Formula  Space group  Case  Functional  Remark  Result
Li2ZrF6  C2/c  electrons  HSE06 with spin–orbit coupling  The electrons are so heavy that they may hop rather than move in bands, which the calculation assumes  max. power factor/τ (T = 300 K) 8.4 ×10¹⁰ W/(m K² s); max. power factor/τ (T = 600 K) 7.9 ×10¹⁰ W/(m K² s); max. power factor/τ (T = 900 K) 6.8 ×10¹⁰ W/(m K² s)
Ba3Ti2O7  Fmm2  holes  r²SCAN with spin–orbit coupling  The holes are so heavy that they may hop rather than move in bands, which the calculation assumes  max. power factor/τ (T = 300 K) 20 ×10¹⁰ W/(m K² s); max. power factor/τ (T = 600 K) 32 ×10¹⁰ W/(m K² s); max. power factor/τ (T = 900 K) 39 ×10¹⁰ W/(m K² s)
H4Rb2Zn  Pnma, orthorhombic  holes  r²SCAN with spin–orbit coupling  -  max. power factor/τ (T = 300 K) 10 ×10¹⁰ W/(m K² s); max. power factor/τ (T = 600 K) 14 ×10¹⁰ W/(m K² s); max. power factor/τ (T = 900 K) 15 ×10¹⁰ W/(m K² s)
AlF4K  P21/m, monoclinic  conduction electrons  r²SCAN with spin–orbit coupling  -  max. power factor/τ (T = 300 K) 3.2 ×10¹⁰ W/(m K² s); max. power factor/τ (T = 600 K) 8.8 ×10¹⁰ W/(m K² s); max. power factor/τ (T = 900 K) 16 ×10¹⁰ W/(m K² s)
zinc blende MgSe  -  conduction electrons  r²SCAN with spin–orbit coupling  -  peak thermoelectric power factor per relaxation time at room temperature for a thermopower magnitude of 100 μV/K or more 1.9 ×10¹⁰ W/(m K² s); peak thermoelectric power factor per relaxation time at 600 K for a thermopower magnitude of 100 μV/K or more 5.3 ×10¹⁰ W/(m K² s); peak thermoelectric power factor per relaxation time at 900 K for a thermopower magnitude of 100 μV/K or more 19 ×10¹⁰ W/(m K² s)
Cd2STe  I-42d, tetragonal  holes  r²SCAN with spin–orbit coupling  -  max. power factor/τ (T = 300 K) 6.4 ×10¹⁰ W/(m K² s); max. power factor/τ (T = 600 K) 19 ×10¹⁰ W/(m K² s); max. power factor/τ (T = 900 K) 33 ×10¹⁰ W/(m K² s)
Bi6WO12  R-3  holes  r²SCAN with spin–orbit coupling  -  peak thermoelectric power factor per relaxation time at room temperature for a thermopower magnitude of 100 μV/K or more 7.8 ×10¹⁰ W/(m K² s)
C20H26O16Zn2  P-1, triclinic  conduction electrons  r²SCAN with spin–orbit coupling  -  max. power factor/τ (T = 300 K) 4.9 ×10¹⁰ W/(m K² s); max. power factor/τ (T = 600 K) 4.9 ×10¹⁰ W/(m K² s); max. power factor/τ (T = 900 K) 4.0 ×10¹⁰ W/(m K² s)
chalcopyrite NaPN2  I-42d  electrons  HSE06 with spin–orbit coupling  -  max. power factor/τ (T = 300 K) 4.0 ×10¹⁰ W/(m K² s); max. power factor/τ (T = 600 K) 11 ×10¹⁰ W/(m K² s); max. power factor/τ (T = 900 K) 21 ×10¹⁰ W/(m K² s)
2H-I2Pb  P-3m1, trigonal  holes  r²SCAN with spin–orbit coupling  -  max. power factor/τ (T = 300 K) 16 ×10¹⁰ W/(m K² s); max. power factor/τ (T = 600 K) 44 ×10¹⁰ W/(m K² s); max. power factor/τ (T = 900 K) 63 ×10¹⁰ W/(m K² s)
CsLiO4S  Pnma, orthorhombic  conduction electrons  HSE06 with spin–orbit coupling  -  max. power factor/τ (T = 300 K) 3.0 ×10¹⁰ W/(m K² s); max. power factor/τ (T = 600 K) 8.1 ×10¹⁰ W/(m K² s); max. power factor/τ (T = 900 K) 15 ×10¹⁰ W/(m K² s)
CdCsSe3Y  Cmcm, orthorhombic  conduction electrons  r²SCAN with spin–orbit coupling  -  peak thermoelectric power factor per relaxation time at room temperature for a thermopower magnitude of 100 μV/K or more 7.4 ×10¹⁰ W/(m K² s)
B4Rh8Zn5  Cmmm, orthorhombic  holes  r²SCAN with spin–orbit coupling  The undoped crystal's own electrons and holes change the coefficient by 10 μV/K or more up to 10²¹ per cm³ at 300 K, up to 10²¹ at 600 K and up to 10²¹ at 900 K, and the second set's often at heavier doping and lower temperature too. Those values hang on the overlap, and on giving electrons and holes the same relaxation time. r2SCAN can close a real gap  max. power factor/τ (T = 300 K) 0.36 ×10¹⁰ W/(m K² s); max. power factor/τ (T = 600 K) 1.5 ×10¹⁰ W/(m K² s); max. power factor/τ (T = 900 K) 2.4 ×10¹⁰ W/(m K² s)
AsNaZn  P4/nmm, tetragonal  holes  r²SCAN with spin–orbit coupling  The undoped crystal's own electrons and holes change the coefficient by 10 μV/K or more up to 10¹⁸ per cm³ at 900 K, and the second set's often at heavier doping and lower temperature too. Those values hang on the gap, and on giving electrons and holes the same relaxation time. r2SCAN usually makes a gap too narrow  max. power factor/τ (T = 300 K) 19 ×10¹⁰ W/(m K² s); max. power factor/τ (T = 600 K) 54 ×10¹⁰ W/(m K² s); max. power factor/τ (T = 900 K) 85 ×10¹⁰ W/(m K² s)
Mg4O5Zn  C2/m, monoclinic  conduction electrons  r²SCAN with spin–orbit coupling  -  max. power factor/τ (T = 300 K) 2.5 ×10¹⁰ W/(m K² s); max. power factor/τ (T = 600 K) 6.8 ×10¹⁰ W/(m K² s); max. power factor/τ (T = 900 K) 12 ×10¹⁰ W/(m K² s)
CdTe5Zn4  P3m1, trigonal  holes  HSE06 with spin–orbit coupling  -  peak thermoelectric power factor per relaxation time at room temperature for a thermopower magnitude of 100 μV/K or more 1.4 ×10¹⁰ W/(m K² s); peak thermoelectric power factor per relaxation time at 600 K for a thermopower magnitude of 100 μV/K or more 4.0 ×10¹⁰ W/(m K² s); peak thermoelectric power factor per relaxation time at 900 K for a thermopower magnitude of 100 μV/K or more 13 ×10¹⁰ W/(m K² s)
CuInSTe  Cc, monoclinic  conduction electrons  r²SCAN with spin–orbit coupling  The undoped crystal's own electrons and holes change the coefficient by 10 μV/K or more up to 10¹⁸ per cm³ at 600 K and up to 10¹⁸ at 900 K, and the second set's often at heavier doping and lower temperature too. Those values hang on the gap, and on giving electrons and holes the same relaxation time. r2SCAN usually makes a gap too narrow. HSE06 gives these bands a gap of 1.00 eV  max. power factor/τ (T = 300 K) 1.6 ×10¹⁰ W/(m K² s); max. power factor/τ (T = 600 K) 6.4 ×10¹⁰ W/(m K² s); max. power factor/τ (T = 900 K) 16 ×10¹⁰ W/(m K² s)
K3(B12H12)I  R-3m  holes  r²SCAN with spin–orbit coupling  -  max. power factor/τ (T = 300 K) 10 ×10¹⁰ W/(m K² s); max. power factor/τ (T = 600 K) 10 ×10¹⁰ W/(m K² s); max. power factor/τ (T = 900 K) 9.1 ×10¹⁰ W/(m K² s)
AgAlF6Sr  P-31c, trigonal  conduction electrons  r²SCAN with spin–orbit coupling  -  max. power factor/τ (T = 300 K) 3.1 ×10¹⁰ W/(m K² s); max. power factor/τ (T = 900 K) 17 ×10¹⁰ W/(m K² s)
As4Ca3Ge2  P21/c, monoclinic  holes  r²SCAN with spin–orbit coupling  The undoped crystal's own electrons and holes change the coefficient by 10 μV/K or more up to 10¹⁸ per cm³ at 900 K, and the second set's often at heavier doping and lower temperature too. Those values hang on the gap, and on giving electrons and holes the same relaxation time. r2SCAN usually makes a gap too narrow. In the DFT code and without spin-orbit coupling, HSE06 gives these bands a gap of 1.22 eV  max. power factor/τ (T = 300 K) 3.0 ×10¹⁰ W/(m K² s); max. power factor/τ (T = 600 K) 7.5 ×10¹⁰ W/(m K² s); max. power factor/τ (T = 900 K) 13 ×10¹⁰ W/(m K² s)
MgCd4Te5  I-4m2  electrons  HSE06 with spin–orbit coupling  -  max. power factor/τ (T = 300 K) 1.4 ×10¹⁰ W/(m K² s); max. power factor/τ (T = 600 K) 3.7 ×10¹⁰ W/(m K² s); max. power factor/τ (T = 900 K) 6.5 ×10¹⁰ W/(m K² s)
C6H4BrCu2N5  Cc, monoclinic  conduction electrons  HSE06 with spin–orbit coupling  The electrons are so heavy that they may hop rather than move in bands, which the calculation assumes  max. power factor/τ (T = 300 K) 6.3 ×10¹⁰ W/(m K² s); max. power factor/τ (T = 600 K) 8.6 ×10¹⁰ W/(m K² s); max. power factor/τ (T = 900 K) 7.5 ×10¹⁰ W/(m K² s)
PbUO4  Pbcm  electrons  HSE06 with spin–orbit coupling  -  max. power factor/τ (T = 300 K) 7.0 ×10¹⁰ W/(m K² s); max. power factor/τ (T = 600 K) 8.5 ×10¹⁰ W/(m K² s); max. power factor/τ (T = 900 K) 8.0 ×10¹⁰ W/(m K² s)
layered LiNbO2  -  conduction electrons  r²SCAN with spin–orbit coupling  -  max. power factor/τ (T = 300 K) 19 ×10¹⁰ W/(m K² s); max. power factor/τ (T = 600 K) 44 ×10¹⁰ W/(m K² s); max. power factor/τ (T = 900 K) 65 ×10¹⁰ W/(m K² s)
MoSBr  F-43m  electrons  HSE06 with spin–orbit coupling  -  max. power factor/τ (T = 300 K) 10 ×10¹⁰ W/(m K² s); max. power factor/τ (T = 600 K) 25 ×10¹⁰ W/(m K² s); max. power factor/τ (T = 900 K) 36 ×10¹⁰ W/(m K² s)
Bi2ClO4Sm  P4/mmm, tetragonal  conduction electrons  r²SCAN with spin–orbit coupling  -  max. power factor/τ (T = 300 K) 2.5 ×10¹⁰ W/(m K² s); max. power factor/τ (T = 600 K) 6.8 ×10¹⁰ W/(m K² s); max. power factor/τ (T = 900 K) 12 ×10¹⁰ W/(m K² s)
GePtS  Pca21, orthorhombic  conduction electrons  r²SCAN with spin–orbit coupling  The undoped crystal's own electrons and holes change the coefficient by 10 μV/K or more up to 10¹⁸ per cm³ at 900 K, and the second set's often at heavier doping and lower temperature too. Those values hang on the gap, and on giving electrons and holes the same relaxation time. r2SCAN usually makes a gap too narrow. HSE06 gives these bands a gap of 1.39 eV  max. power factor/τ (T = 300 K) 8.1 ×10¹⁰ W/(m K² s); max. power factor/τ (T = 600 K) 28 ×10¹⁰ W/(m K² s); max. power factor/τ (T = 900 K) 54 ×10¹⁰ W/(m K² s)
OSZn2  I-42d, tetragonal  conduction electrons  r²SCAN with spin–orbit coupling  -  max. power factor/τ (T = 300 K) 1.7 ×10¹⁰ W/(m K² s); max. power factor/τ (T = 600 K) 4.8 ×10¹⁰ W/(m K² s); max. power factor/τ (T = 900 K) 8.6 ×10¹⁰ W/(m K² s)
DyLi3Sb2  P-3m1, trigonal  holes  hybrid DFT (HSE06)  -  peak thermoelectric power factor per relaxation time at 600 K for a thermopower magnitude of 100 μV/K or more 9.1 ×10¹⁰ W/(m K² s); peak thermoelectric power factor per relaxation time at 900 K for a thermopower magnitude of 100 μV/K or more 20 ×10¹⁰ W/(m K² s)
Ge4SSe3  Pmn21, orthorhombic  holes  HSE06 with spin–orbit coupling  -  max. power factor/τ (T = 300 K) 17 ×10¹⁰ W/(m K² s); max. power factor/τ (T = 600 K) 54 ×10¹⁰ W/(m K² s); max. power factor/τ (T = 900 K) 94 ×10¹⁰ W/(m K² s)
MgO2Zn  Pna21, orthorhombic  conduction electrons  r²SCAN with spin–orbit coupling  -  max. power factor/τ (T = 300 K) 2.3 ×10¹⁰ W/(m K² s); max. power factor/τ (T = 600 K) 6.4 ×10¹⁰ W/(m K² s); max. power factor/τ (T = 900 K) 12 ×10¹⁰ W/(m K² s)
AsBiMgO5  P-1, triclinic  holes  HSE06 with spin–orbit coupling  -  max. power factor/τ (T = 300 K) 13 ×10¹⁰ W/(m K² s); max. power factor/τ (T = 600 K) 23 ×10¹⁰ W/(m K² s); max. power factor/τ (T = 900 K) 26 ×10¹⁰ W/(m K² s)